Computed values

formula  space group  method  result
SrMgGaGe2  I-4m2  r2SCAN meta-GGA  electrons per atom (filled shells, Ge 4p) 3.4; band centre from the Fermi level (filled shells, Ge 4p) -2.76 eV
Sr3YCoO6  R-3c, rhombohedral  r2SCAN+U  electrons per atom (filled shells, Y 4d) 1.3; band centre from the valence band top (filled shells, Y 4d) -2.46 eV; electrons per atom (filled shells, Co 3d) 7.2; band centre from the valence band top (filled shells, Co 3d) -1.99 eV; electrons per atom (filled shells, O 2p) 5.2; band centre from the valence band top (filled shells, O 2p) -1.92 eV
Rb3Ce3PuS8  R-3m  r2SCAN+rVV10  electrons per atom (filled shells, Pu 5f) 5.2; band centre from the Fermi level (filled shells, Pu 5f) -0.98 eV; electrons per atom (filled shells, S 3p) 4.7; band centre from the Fermi level (filled shells, S 3p) -2.60 eV
La8Te  P-62m, hexagonal  r2SCAN meta-GGA  electrons per atom (filled shells, La 5d) 2.3; band centre from the Fermi level (filled shells, La 5d) -0.91 eV; electrons per atom (filled shells, La 4f) 0.1; band centre from the Fermi level (filled shells, La 4f) -0.65 eV; electrons per atom (filled shells, Te 5s) 1.6; band centre from the Fermi level (filled shells, Te 5s) -12.07 eV
Sc7GeS5  Cmcm, orthorhombic  r2SCAN meta-GGA  electrons per atom (filled shells, S 3p) 4.7; band centre from the Fermi level (filled shells, S 3p) -5.53 eV
SrPd2Si  Pmmn, orthorhombic  r2SCAN meta-GGA  electrons per atom (filled shells, Pd 4d) 9.4; band centre from the Fermi level (filled shells, Pd 4d) -3.61 eV; electrons per atom (filled shells, Si 3p) 3.2; band centre from the Fermi level (filled shells, Si 3p) -3.38 eV
HfTi4Ta3N8  R-3m, rhombohedral  r2SCAN meta-GGA  electrons per atom (filled shells, N 2p) 4.2; band centre from the Fermi level (filled shells, N 2p) -6.16 eV
Rb(NH3)2I  C2/c, monoclinic  r2SCAN+rVV10  electrons per atom (filled shells, Rb 4p) 6.0; band centre from the valence band top (filled shells, Rb 4p) -9.43 eV; electrons per atom (filled shells, N 2p) 4.4; band centre from the valence band top (filled shells, N 2p) -4.49 eV; electrons per atom (filled shells, H 1s) 0.5; band centre from the valence band top (filled shells, H 1s) -6.27 eV
BaIrBi2  Cmcm, orthorhombic  r2SCAN+rVV10  electrons per atom (filled shells, Ba 5p) 6.0; band centre from the Fermi level (filled shells, Ba 5p) -13.94 eV; electrons per atom (filled shells, Ir 5d) 8.3; band centre from the Fermi level (filled shells, Ir 5d) -2.43 eV; electrons per atom (filled shells, Bi 6s) 1.8; band centre from the Fermi level (filled shells, Bi 6s) -11.23 eV
Ca4AlTi3Si4O19F  P-1, triclinic  r2SCAN meta-GGA  electrons per atom (filled shells, Al 3p) 0.6; band centre from the valence band top (filled shells, Al 3p) -4.80 eV; electrons per atom (filled shells, Ti 3d) 1.9; band centre from the valence band top (filled shells, Ti 3d) -3.02 eV; electrons per atom (filled shells, Si 3p) 0.9; band centre from the valence band top (filled shells, Si 3p) -3.96 eV
Au3GeSb2  I4/mmm, tetragonal  r2SCAN meta-GGA  electrons per atom (filled shells, Sb 5s) 1.8; band centre from the Fermi level (filled shells, Sb 5s) -9.33 eV; electrons per atom (filled shells, Sb 5p) 3.4; band centre from the Fermi level (filled shells, Sb 5p) -3.50 eV
CuC2S2O6F6  P-1  r2SCAN+rVV10  electrons per atom (filled shells, O 2p) 4.8; band centre from the valence band top (filled shells, O 2p) -4.00 eV; electrons per atom (filled shells, F 2p) 5.2; band centre from the valence band top (filled shells, F 2p) -5.94 eV
C15H13N3O5  P-1, triclinic  r2SCAN+rVV10  electrons per atom (filled shells, C 2p) 2.7; band centre from the valence band top (filled shells, C 2p) -5.28 eV; electrons per atom (filled shells, H 1s) 0.6; band centre from the valence band top (filled shells, H 1s) -6.40 eV; electrons per atom (filled shells, O 2p) 4.5; band centre from the valence band top (filled shells, O 2p) -4.85 eV
La2Ni3IrGe4  P-4m2, tetragonal  r2SCAN meta-GGA  electrons per atom (filled shells, Ir 5d) 8.0; band centre from the Fermi level (filled shells, Ir 5d) -3.08 eV; electrons per atom (filled shells, Ge 4s) 1.4; band centre from the Fermi level (filled shells, Ge 4s) -9.04 eV; electrons per atom (filled shells, Ge 4p) 2.9; band centre from the Fermi level (filled shells, Ge 4p) -3.43 eV
KFe(HPO3)2  P63mc, hexagonal  r2SCAN+U  electrons per atom (filled shells, K 3p) 6.0; band centre from the valence band top (filled shells, K 3p) -11.39 eV; electrons per atom (filled shells, Fe 3d) 5.6; band centre from the valence band top (filled shells, Fe 3d) -5.92 eV; electrons per atom (filled shells, H 1s) 1.0; band centre from the valence band top (filled shells, H 1s) -3.96 eV
Rb2H(BH4)  Imm2, orthorhombic  r2SCAN meta-GGA  electrons per atom (filled shells, Rb 4p) 6.0; band centre from the valence band top (filled shells, Rb 4p) -11.00 eV; electrons per atom (filled shells, B 2p) 2.9; band centre from the valence band top (filled shells, B 2p) -3.53 eV; electrons per atom (filled shells, H 1s) 1.2; band centre from the valence band top (filled shells, H 1s) -3.39 eV
Lu3PO3  C2/m  r2SCAN meta-GGA  electrons per atom (filled shells, Lu 5d) 1.4; band centre from the valence band top (filled shells, Lu 5d) -4.85 eV; electrons per atom (filled shells, Lu 4f) 14; band centre from the valence band top (filled shells, Lu 4f) -4.73 eV; electrons per atom (filled shells, P 3p) 4.1; band centre from the valence band top (filled shells, P 3p) -2.23 eV
ScRhGa2  Cmcm  r2SCAN meta-GGA  electrons per atom (filled shells, Sc 3d) 1.7; band centre from the Fermi level (filled shells, Sc 3d) -2.05 eV; electrons per atom (filled shells, Rh 4d) 8.4; band centre from the Fermi level (filled shells, Rh 4d) -2.67 eV; electrons per atom (filled shells, Ga 4s) 1.1; band centre from the Fermi level (filled shells, Ga 4s) -6.91 eV
YNiGa3Al  Cmcm, orthorhombic  r2SCAN meta-GGA  electrons per atom (filled shells, Y 4d) 2.3; band centre from the Fermi level (filled shells, Y 4d) -2.86 eV; electrons per atom (filled shells, Ni 3d) 8.9; band centre from the Fermi level (filled shells, Ni 3d) -2.53 eV; electrons per atom (filled shells, Ga 4s) 1.1; band centre from the Fermi level (filled shells, Ga 4s) -6.89 eV
Rb3TlO3  C2/m, monoclinic  r2SCAN meta-GGA  electrons per atom (filled shells, O 2p) 5.1; band centre from the valence band top (filled shells, O 2p) -0.75 eV
Na3AlS3  P21/c, monoclinic  r2SCAN meta-GGA  electrons per atom (filled shells, Al 3p) 1.7; electrons per atom (filled shells, S 3p) 5.1; band centre from the valence band top (filled shells, S 3p) -1.40 eV
La12Ni5Ga  Immm, orthorhombic  r2SCAN meta-GGA  electrons per atom (filled shells, La 5d) 2.3; band centre from the Fermi level (filled shells, La 5d) -1.52 eV; electrons per atom (filled shells, La 4f) 0.2; band centre from the Fermi level (filled shells, La 4f) -1.37 eV; electrons per atom (filled shells, Ni 3d) 8.8; band centre from the Fermi level (filled shells, Ni 3d) -2.17 eV
BaVO2(SeO3)F  Pbca, orthorhombic  r2SCAN meta-GGA  electrons per atom (filled shells, O 2p) 4.8; band centre from the valence band top (filled shells, O 2p) -2.11 eV; electrons per atom (filled shells, F 2p) 5.7; band centre from the valence band top (filled shells, F 2p) -2.72 eV
Nb2MnNi9  P4/mmm, tetragonal  r2SCAN meta-GGA  electrons per atom (filled shells, Nb 4d) 4.4; band centre from the Fermi level (filled shells, Nb 4d) -3.99 eV; electrons per atom (filled shells, Mn 3d) 5.6; band centre from the Fermi level (filled shells, Mn 3d) -3.16 eV; electrons per atom (filled shells, Ni 3d) 8.8; band centre from the Fermi level (filled shells, Ni 3d) -2.62 eV